DFT results

Task: estimate the r²SCAN with HSE06 band edges result for Tb on Nd's site in NdEr3S6 (P21/m) (in the growth that favours it most).
Answer: defect formation energy at the valence band maximum (q = +2) 0.04 eV, defect formation energy at the valence band maximum (q = +1) 0.37 eV and defect formation energy at the valence band maximum (q = 0) 0.05 eV

Q: What does r²SCAN with HSE06 band edges give for a vacant O site in potassium hexahydroxoplumbate(IV) (K2Pb(OH)6) (R-3) (Δμ from equilibrium with the host's decomposition products) (remark: further charges may be stable)?
A: The defect formation energy at the valence band maximum (q = +2) is -3.02 eV, the defect formation energy at the valence band maximum (q = +1) is -0.89 eV and the defect formation energy at the valence band maximum (q = 0) is 2.48 eV.

Q: What does r²SCAN+rVV10 with HSE06 band edges give for substitutional O on the Se site in δ-gallium selenide (P6_3mc) (Wyckoff position 2b at (1/3, 2/3, 0.61), growth conditions that minimize the defect formation energy)?
A: The defect formation energy at the valence band maximum (q = 0) is 0.98 eV and the defect formation energy at the valence band maximum (q = -1) is 2.88 eV.

Q: What does r²SCAN with HSE06 band edges give for substitutional N on the O site in chernovite-(Y) (yttrium arsenate) (in the growth regime where the defect forms most readily)?
A: The defect formation energy at the valence band maximum (q = +1) is 2.03 eV, the defect formation energy at the valence band maximum (q = 0) is 3.47 eV and the defect formation energy at the valence band maximum (q = -1) is 6.44 eV.

Q: What does r²SCAN+rVV10 with HSE06 band edges give for a vacant Se site in DyPSe3S (P-1) (2i, frac. coords. 0.07 0.04 0.73, growth conditions minimizing the defect's E_form) (remark: further charges may be stable)?
A: The defect formation energy at the valence band maximum (q = +2) is 0.55 eV, the defect formation energy at the valence band maximum (q = +1) is 0.64 eV and the defect formation energy at the valence band maximum (q = 0) is 1.11 eV.

Task: estimate the r²SCAN+rVV10 with HSE06 band edges result for substitutional Cl on the S site in CsPrS2 (R-3m) (in the growth regime where the defect forms most readily) (remark: further charges may be stable).
Answer: defect formation energy at the valence band maximum (q = +1) -1.86 eV and defect formation energy at the valence band maximum (q = 0) 1.10 eV

Task: estimate the r²SCAN with HSE06 band edges result for a vacant Si site in olivine-type Mg2SiS4 (Pnma) (in the growth regime where the defect forms most readily) (remark: further charges may be stable).
Answer: defect formation energy at the valence band maximum (q = -3) 9.94 eV and defect formation energy at the valence band maximum (q = -4) 13.07 eV

Task: estimate the r²SCAN+rVV10 with HSE06 band edges result for Cd vacancy in Cd8Te7Se (F-43m) (site 16e at 0.62 0.62 0.62, in the growth that favours it most).
Answer: defect formation energy at the valence band maximum (q = +2) 1.79 eV, defect formation energy at the valence band maximum (q = +1) 2.62 eV, defect formation energy at the valence band maximum (q = 0) 2.02 eV, defect formation energy at the valence band maximum (q = -1) 2.32 eV and defect formation energy at the valence band maximum (q = -2) 2.70 eV

Q: What does r²SCAN with HSE06 band edges give for substitutional Li on the Mg site in ordered Mg0.75Zn0.25O (Cmmm) (Wyckoff position 2a at (0, 0, 0), chemical potentials most favourable to the defect) (remark: further charges may be stable)?
A: The defect formation energy at the valence band maximum (q = +1) is 1.67 eV, the defect formation energy at the valence band maximum (q = 0) is 1.03 eV and the defect formation energy at the valence band maximum (q = -1) is 2.21 eV.

Task: estimate the r²SCAN+rVV10 with HSE06 band edges result for Pr vacancy in NaPrTe2 (Fd-3m) (in the growth that favours it most) (remark: further charges may be stable).
Answer: defect formation energy at the valence band maximum (q = +3) 1.43 eV, defect formation energy at the valence band maximum (q = +2) 1.48 eV, defect formation energy at the valence band maximum (q = +1) 1.59 eV, defect formation energy at the valence band maximum (q = 0) 2.72 eV, defect formation energy at the valence band maximum (q = -1) 3.21 eV and defect formation energy at the valence band maximum (q = -2) 3.86 eV

Task: estimate the r²SCAN with HSE06 band edges result for a vacant Hf site in KHfS2F (P2_1/m) (in the growth regime where the defect forms most readily).
Answer: defect formation energy at the valence band maximum (q = +3) 0.39 eV, defect formation energy at the valence band maximum (q = +2) 0.44 eV, defect formation energy at the valence band maximum (q = -1) 6.08 eV, defect formation energy at the valence band maximum (q = -2) 7.46 eV and defect formation energy at the valence band maximum (q = -3) 10.11 eV

Task: estimate the r²SCAN with HSE06 band edges result for interstitial H in fresnoite (Ba2TiSi2O8) (in the growth regime where the defect forms most readily).
Answer: defect formation energy at the valence band maximum (q = +1) -2.38 eV, defect formation energy at the valence band maximum (q = 0) 1.96 eV and defect formation energy at the valence band maximum (q = -1) 6.08 eV

Q: What does r²SCAN+rVV10 with HSE06 band edges give for substitutional Mg on the Cu site in AgCuCdSnSe4 (I-4) (in the growth regime where the defect forms most readily)?
A: The defect formation energy at the valence band maximum (q = +1) is -0.16 eV and the defect formation energy at the valence band maximum (q = 0) is 0.45 eV.

Q: What does r²SCAN with HSE06 band edges give for a vacant Be site in ZnBeSi2N4 (I-4) (in the growth regime where the defect forms most readily)?
A: The defect formation energy at the valence band maximum (q = -1) is 6.45 eV and the defect formation energy at the valence band maximum (q = -2) is 8.48 eV.

Q: What does r²SCAN with HSE06 band edges give for a Li antisite on the Ho site in Li3HoSb2 (P-3m1) (in the growth regime where the defect forms most readily) (remark: further charges may be stable)?
A: The defect formation energy at the valence band maximum (q = 0) is 0.24 eV, the defect formation energy at the valence band maximum (q = -1) is 0.24 eV and the defect formation energy at the valence band maximum (q = -2) is 0.26 eV.

Task: estimate the r²SCAN with HSE06 band edges result for interstitial Ba in pseudowollastonite-type BaGeO3 (C2/c) (in the growth that favours it most) (remark: further charges may be stable).
Answer: defect formation energy at the valence band maximum (q = +2) -4.97 eV

Q: What does r²SCAN+rVV10 with HSE06 band edges give for an Y antisite on the Sb site in YSbS3 (P2_1/m) (in the growth regime where the defect forms most readily)?
A: The defect formation energy at the valence band maximum (q = 0) is 0.10 eV.

Q: What does r²SCAN with HSE06 band edges give for S on F's site in SrMgF4 (Cmc21) (site 4a at 0 0.08 0.57, in the growth that favours it most) (remark: further charges may be stable)?
A: The defect formation energy at the valence band maximum (q = +3) is -6.21 eV, the defect formation energy at the valence band maximum (q = +2) is -3.65 eV, the defect formation energy at the valence band maximum (q = +1) is -1.11 eV, the defect formation energy at the valence band maximum (q = 0) is 2.51 eV and the defect formation energy at the valence band maximum (q = -1) is 7.00 eV.

Q: What does r²SCAN with HSE06 band edges give for substitutional Ca on the Y site in yttrium fluoride (YF3) (P-3c1) (in the growth regime where the defect forms most readily) (remark: further charges may be stable)?
A: The defect formation energy at the valence band maximum (q = 0) is 1.00 eV and the defect formation energy at the valence band maximum (q = -1) is 3.07 eV.

Q: What does r²SCAN+rVV10 with HSE06 band edges give for Mg on Sc's site in YSc2In3Se6 (C2/m) (in the growth that favours it most)?
A: The defect formation energy at the valence band maximum (q = 0) is 0.16 eV and the defect formation energy at the valence band maximum (q = -1) is 0.16 eV.

Q: What does r²SCAN with HSE06 band edges give for F on O's site in Fr3Lu(PO4)2 (P-3m1) (site 2d at 1/3 2/3 0.87, in the growth that favours it most)?
A: The defect formation energy at the valence band maximum (q = +1) is -2.53 eV, the defect formation energy at the valence band maximum (q = 0) is 2.04 eV and the defect formation energy at the valence band maximum (q = -1) is 5.80 eV.

Task: estimate the r²SCAN with HSE06 band edges result for substitutional Si on the Sb site in BiSb3O9 (P2_1/m) (Wyckoff 4f, x = 0.47, y = 0.01, z = 0.7, chemical potentials from the competing phases the host would decompose into).
Answer: defect formation energy at the valence band maximum (q = 0) 2.92 eV and defect formation energy at the valence band maximum (q = -1) 4.08 eV

Task: estimate the r²SCAN with HSE06 band edges result for F on Se's site in Sc2Se3 (C2/m) (site 4i at 0.26 0 0.75, in the growth that favours it most).
Answer: defect formation energy at the valence band maximum (q = +1) -0.35 eV and defect formation energy at the valence band maximum (q = 0) 1.04 eV

Q: What does r²SCAN+rVV10 with HSE06 band edges give for interstitial H in CsAg5Te3 (P4_2/mnm) (in the growth regime where the defect forms most readily)?
A: The defect formation energy at the valence band maximum (q = +1) is 1.22 eV, the defect formation energy at the valence band maximum (q = 0) is 1.73 eV and the defect formation energy at the valence band maximum (q = -1) is 2.63 eV.